compound  space group  system  method  DOS near E_F (about ±0.2 eV) [states/eV per atom]
InVSe₂  P6̄m2  (112̄0) surface, 9.8 Å thick film  HSE06  0.293